Simulation summary

r²SCAN+SOC gives hole carriers in LaAuGe (space group P63mc) (remark: The undoped crystal's own electrons and holes change the coefficient by 10 μV/K or more up to 10²⁰ per cm³ at 300 K, up to 10²⁰ at 600 K and up to 10²¹ at 900 K, and the second set's often at heavier doping and lower temperature too. Those values, of which some even have their sign reversed, hang on the overlap, and on giving electrons and holes the same relaxation time. r2SCAN can close a real gap) a Seebeck coefficient at 600 K and a carrier concentration of 1e+21 cm⁻³ of 20 μV/K.
HSE06+SOC predicts that electron carriers in NaCdSb (space group Pnma) has a Seebeck coefficient at 600 K and a carrier concentration of 1e+18 cm⁻³ of -430 μV/K, a Seebeck coefficient at 600 K and a carrier concentration of 1e+19 cm⁻³ of -272 μV/K, a Seebeck coefficient at 600 K and a carrier concentration of 1e+20 cm⁻³ of -126 μV/K and a Seebeck coefficient at 600 K and a carrier concentration of 1e+21 cm⁻³ of -62 μV/K.
HSE06+SOC gives electron carriers in layered antiperovskite Li7O2Br3 a Seebeck coefficient at 600 K and a carrier concentration of 1e+18 cm⁻³ of -485 μV/K, a Seebeck coefficient at 600 K and a carrier concentration of 1e+19 cm⁻³ of -290 μV/K, a Seebeck coefficient at 600 K and a carrier concentration of 1e+20 cm⁻³ of -125 μV/K and a Seebeck coefficient at 600 K and a carrier concentration of 1e+21 cm⁻³ of -83 μV/K.
HSE06 gives hole carriers in SrGeO3 (strontium germanate) (space group P-1) (remark: The holes are so heavy that they may hop rather than move in bands, which the calculation assumes) a Seebeck coefficient at 600 K and a carrier concentration of 1e+18 cm⁻³ of 766 μV/K, a Seebeck coefficient at 600 K and a carrier concentration of 1e+19 cm⁻³ of 567 μV/K, a Seebeck coefficient at 600 K and a carrier concentration of 1e+20 cm⁻³ of 368 μV/K and a Seebeck coefficient at 600 K and a carrier concentration of 1e+21 cm⁻³ of 166 μV/K.
HSE06+SOC gives electron carriers in ordered In2.5Ga0.5F4 (space group I-4) a Seebeck coefficient at 600 K and a carrier concentration of 1e+18 cm⁻³ of -632 μV/K, a Seebeck coefficient at 600 K and a carrier concentration of 1e+19 cm⁻³ of -434 μV/K, a Seebeck coefficient at 600 K and a carrier concentration of 1e+20 cm⁻³ of -241 μV/K and a Seebeck coefficient at 600 K and a carrier concentration of 1e+21 cm⁻³ of -78 μV/K.
HSE06+SOC gives electrons in MgCd4S5 (space group R3m) a Seebeck coefficient at 600 K and a carrier concentration of 1e+18 cm⁻³ of -376 μV/K, a Seebeck coefficient at 600 K and a carrier concentration of 1e+19 cm⁻³ of -189 μV/K and a Seebeck coefficient at 600 K and a carrier concentration of 1e+20 cm⁻³ of -56 μV/K.
r²SCAN+SOC predicts that electron carriers in RbGaCl4 (rubidium tetrachlorogallate) (space group Pnma) has a Seebeck coefficient at 600 K and a carrier concentration of 1e+18 cm⁻³ of -533 μV/K, a Seebeck coefficient at 600 K and a carrier concentration of 1e+19 cm⁻³ of -337 μV/K, a Seebeck coefficient at 600 K and a carrier concentration of 1e+20 cm⁻³ of -164 μV/K and a Seebeck coefficient at 600 K and a carrier concentration of 1e+21 cm⁻³ of -61 μV/K.
r²SCAN+SOC gives electron carriers in RhPO4 (rhodium phosphate) (space group Imma) a Seebeck coefficient at 600 K and a carrier concentration of 1e+18 cm⁻³ of -729 μV/K, a Seebeck coefficient at 600 K and a carrier concentration of 1e+19 cm⁻³ of -531 μV/K, a Seebeck coefficient at 600 K and a carrier concentration of 1e+20 cm⁻³ of -332 μV/K and a Seebeck coefficient at 600 K and a carrier concentration of 1e+21 cm⁻³ of -133 μV/K.
HSE06+SOC gives electron carriers in CaAl12Si4O27 (space group P-3) a Seebeck coefficient at 600 K and a carrier concentration of 1e+18 cm⁻³ of -477 μV/K, a Seebeck coefficient at 600 K and a carrier concentration of 1e+19 cm⁻³ of -283 μV/K and a Seebeck coefficient at 600 K and a carrier concentration of 1e+20 cm⁻³ of -117 μV/K.
r²SCAN+SOC gives holes in quartz-type BAsO4 (space group P3121) (remark: The holes are so heavy that they may hop rather than move in bands, which the calculation assumes) a Seebeck coefficient at 600 K and a carrier concentration of 1e+18 cm⁻³ of 861 μV/K, a Seebeck coefficient at 600 K and a carrier concentration of 1e+19 cm⁻³ of 662 μV/K, a Seebeck coefficient at 600 K and a carrier concentration of 1e+20 cm⁻³ of 464 μV/K and a Seebeck coefficient at 600 K and a carrier concentration of 1e+21 cm⁻³ of 265 μV/K.
r²SCAN+SOC predicts that holes in Ba2LuSbO6 (space group Fm-3m) has a Seebeck coefficient at 600 K and a carrier concentration of 1e+18 cm⁻³ of 860 μV/K, a Seebeck coefficient at 600 K and a carrier concentration of 1e+19 cm⁻³ of 662 μV/K, a Seebeck coefficient at 600 K and a carrier concentration of 1e+20 cm⁻³ of 464 μV/K and a Seebeck coefficient at 600 K and a carrier concentration of 1e+21 cm⁻³ of 266 μV/K.
HSE06+SOC gives electrons in half-Heusler HfRhSb (space group F-43m) a Seebeck coefficient at 600 K and a carrier concentration of 1e+18 cm⁻³ of -725 μV/K, a Seebeck coefficient at 600 K and a carrier concentration of 1e+19 cm⁻³ of -527 μV/K, a Seebeck coefficient at 600 K and a carrier concentration of 1e+20 cm⁻³ of -330 μV/K and a Seebeck coefficient at 600 K and a carrier concentration of 1e+21 cm⁻³ of -146 μV/K.
r²SCAN+SOC predicts that hole carriers in Sr2La2O5 (space group Cmce) has a Seebeck coefficient at 600 K and a carrier concentration of 1e+18 cm⁻³ of 743 μV/K, a Seebeck coefficient at 600 K and a carrier concentration of 1e+19 cm⁻³ of 545 μV/K, a Seebeck coefficient at 600 K and a carrier concentration of 1e+20 cm⁻³ of 349 μV/K and a Seebeck coefficient at 600 K and a carrier concentration of 1e+21 cm⁻³ of 164 μV/K.
HSE06+SOC predicts that electron carriers in SrLaAuO3 (space group Cmcm) has a Seebeck coefficient at 600 K and a carrier concentration of 1e+18 cm⁻³ of -644 μV/K, a Seebeck coefficient at 600 K and a carrier concentration of 1e+19 cm⁻³ of -446 μV/K, a Seebeck coefficient at 600 K and a carrier concentration of 1e+20 cm⁻³ of -248 μV/K and a Seebeck coefficient at 600 K and a carrier concentration of 1e+21 cm⁻³ of -63 μV/K.
r²SCAN+SOC gives electron carriers in CuNbO3 (space group C2/m) (remark: The undoped crystal's own electrons and holes change the coefficient by 10 μV/K or more up to 10¹⁸ per cm³ at 900 K, and the second set's often at heavier doping and lower temperature too. Those values hang on the gap, and on giving electrons and holes the same relaxation time. r2SCAN usually makes a gap too narrow. HSE06 gives these bands a gap of 2.19 eV) a Seebeck coefficient at 600 K and a carrier concentration of 1e+18 cm⁻³ of -761 μV/K, a Seebeck coefficient at 600 K and a carrier concentration of 1e+19 cm⁻³ of -562 μV/K, a Seebeck coefficient at 600 K and a carrier concentration of 1e+20 cm⁻³ of -363 μV/K and a Seebeck coefficient at 600 K and a carrier concentration of 1e+21 cm⁻³ of -157 μV/K.
HSE06+SOC predicts that hole carriers in ordered ZnSiAs0.5P1.5 (space group C2) has a Seebeck coefficient at 600 K and a carrier concentration of 1e+18 cm⁻³ of 595 μV/K, a Seebeck coefficient at 600 K and a carrier concentration of 1e+19 cm⁻³ of 400 μV/K, a Seebeck coefficient at 600 K and a carrier concentration of 1e+20 cm⁻³ of 227 μV/K and a Seebeck coefficient at 600 K and a carrier concentration of 1e+21 cm⁻³ of 99 μV/K.
r²SCAN+SOC gives electrons in Y3ScS6 (space group P21/m) a Seebeck coefficient at 600 K and a carrier concentration of 1e+18 cm⁻³ of -581 μV/K, a Seebeck coefficient at 600 K and a carrier concentration of 1e+19 cm⁻³ of -383 μV/K, a Seebeck coefficient at 600 K and a carrier concentration of 1e+20 cm⁻³ of -190 μV/K and a Seebeck coefficient at 600 K and a carrier concentration of 1e+21 cm⁻³ of -38 μV/K.
r²SCAN+SOC gives hole carriers in La2MgO4 (space group Cmce) a Seebeck coefficient at 600 K and a carrier concentration of 1e+18 cm⁻³ of 822 μV/K, a Seebeck coefficient at 600 K and a carrier concentration of 1e+19 cm⁻³ of 623 μV/K, a Seebeck coefficient at 600 K and a carrier concentration of 1e+20 cm⁻³ of 427 μV/K and a Seebeck coefficient at 600 K and a carrier concentration of 1e+21 cm⁻³ of 240 μV/K.
HSE06+SOC gives electron carriers in Tl2PbZrSe4 (space group C2/c) a Seebeck coefficient at 600 K and a carrier concentration of 1e+18 cm⁻³ of -456 μV/K, a Seebeck coefficient at 600 K and a carrier concentration of 1e+19 cm⁻³ of -263 μV/K, a Seebeck coefficient at 600 K and a carrier concentration of 1e+20 cm⁻³ of -111 μV/K and a Seebeck coefficient at 600 K and a carrier concentration of 1e+21 cm⁻³ of -39 μV/K.
r²SCAN+SOC predicts that electron carriers in FeP3 (space group P-1) (remark: The undoped crystal's own electrons and holes change the coefficient by 10 μV/K or more up to 10¹⁸ per cm³ at 600 K and up to 10¹⁹ at 900 K, and the second set's often at heavier doping and lower temperature too. Those values hang on the gap, and on giving electrons and holes the same relaxation time. r2SCAN usually makes a gap too narrow) has a Seebeck coefficient at 600 K and a carrier concentration of 1e+18 cm⁻³ of -715 μV/K, a Seebeck coefficient at 600 K and a carrier concentration of 1e+19 cm⁻³ of -527 μV/K, a Seebeck coefficient at 600 K and a carrier concentration of 1e+20 cm⁻³ of -331 μV/K and a Seebeck coefficient at 600 K and a carrier concentration of 1e+21 cm⁻³ of -143 μV/K.
HSE06+SOC gives holes in GeAs4Se7 (space group P-3m1) a Seebeck coefficient at 600 K and a carrier concentration of 1e+18 cm⁻³ of 615 μV/K, a Seebeck coefficient at 600 K and a carrier concentration of 1e+19 cm⁻³ of 461 μV/K, a Seebeck coefficient at 600 K and a carrier concentration of 1e+20 cm⁻³ of 264 μV/K and a Seebeck coefficient at 600 K and a carrier concentration of 1e+21 cm⁻³ of 81 μV/K.
r²SCAN+SOC gives hole carriers in YbB6 (ytterbium hexaboride) (space group Pm-3m) (remark: The undoped crystal's own electrons and holes change the coefficient by 10 μV/K or more up to 10²¹ per cm³ at 300 K, up to 10²¹ at 600 K and up to 10²¹ at 900 K, and the second set's often at heavier doping and lower temperature too. Those values, of which some even have their sign reversed, hang on the gap, and on giving electrons and holes the same relaxation time. r2SCAN usually makes a gap too narrow; The holes are so heavy that they may hop rather than move in bands, which the calculation assumes) a Seebeck coefficient at 600 K and a carrier concentration of 1e+18 cm⁻³ of -101 μV/K, a Seebeck coefficient at 600 K and a carrier concentration of 1e+19 cm⁻³ of -101 μV/K, a Seebeck coefficient at 600 K and a carrier concentration of 1e+20 cm⁻³ of -102 μV/K and a Seebeck coefficient at 600 K and a carrier concentration of 1e+21 cm⁻³ of -111 μV/K.
r²SCAN+SOC gives hole carriers in PbZr3O8 (space group I-42m) a Seebeck coefficient at 600 K and a carrier concentration of 1e+18 cm⁻³ of 859 μV/K, a Seebeck coefficient at 600 K and a carrier concentration of 1e+19 cm⁻³ of 661 μV/K, a Seebeck coefficient at 600 K and a carrier concentration of 1e+20 cm⁻³ of 463 μV/K and a Seebeck coefficient at 600 K and a carrier concentration of 1e+21 cm⁻³ of 272 μV/K.
r²SCAN+SOC gives electron carriers in ScInSe2 (space group R-3m) (remark: The undoped crystal's own electrons and holes change the coefficient by 10 μV/K or more up to 10¹⁸ per cm³ at 300 K, up to 10²⁰ at 600 K and up to 10²⁰ at 900 K, and the second set's often at heavier doping and lower temperature too. Those values, of which some even have their sign reversed, hang on the gap, and on giving electrons and holes the same relaxation time. r2SCAN usually makes a gap too narrow. HSE06 gives these bands a gap of 0.44 eV) a Seebeck coefficient at 600 K and a carrier concentration of 1e+18 cm⁻³ of 104 μV/K, a Seebeck coefficient at 600 K and a carrier concentration of 1e+19 cm⁻³ of -97 μV/K, a Seebeck coefficient at 600 K and a carrier concentration of 1e+20 cm⁻³ of -325 μV/K and a Seebeck coefficient at 600 K and a carrier concentration of 1e+21 cm⁻³ of -163 μV/K.